| compound | symmetry | case | functional | BTE-calculated mean phonon thermal conductivity κ_ph at 100 K using the r²SCAN functional [W/(m K)] | lattice thermal conductivity along the least conductive direction at 100 K (BTE, r2SCAN) [W/(m K)] | lattice thermal conductivity anisotropy ratio κ_max/κ_min at 100 K (BTE, r2SCAN) | mean relative spectral width of the phonon modes at 100 K from Boltzmann transport theory at the r²SCAN level [%] | off-diagonal fraction κ_OD/κ_L at 100 K (BTE, r2SCAN) [%] |
|---|---|---|---|---|---|---|---|---|
| delafossite LuAgO₂ | R3̄m | temperature: 100 | Boltzmann equation in r2SCAN | 56.07 | 46.85 | 1.59 | 0.36 | 0.07 |